DFT results

Calculations on monoclinic Sc₃RhC₄ in No. 12 with r²SCAN yield a cell volume V of 370.9 Å³, a number of formula units Z of 4 and a volume per atom of 11.59 Å³.
With HSE06+D3, we obtain for monoclinic Sb₃AsSe₆ in No. 11 a unit-cell volume (20 atoms) of 553.9 Å³ and a volume per atom of 27.70 Å³.
Calculations on monoclinic YClBr₂ in No. 12 with HSE06+D3 yield a unit cell volume (16 atoms) of 565.0 Å³.
With r2SCAN+D3(BJ), we obtain for VSnSe4 in P-1 a volume of the unit cell of 139.4 Å³ and a number of atoms in the cell of 6.